First-principles data

Within DFT (r2SCAN), Ru₂MgSi₂ (space group I4/mmm, no. 139) is found to have a formation energy of -0.54 eV/atom.
Within DFT (r2SCAN), MoTa₇ (space group R-3m, no. 166) (+2.4% uniaxial strain along [1-100]) is found to have a calculated band gap of 0.00 eV.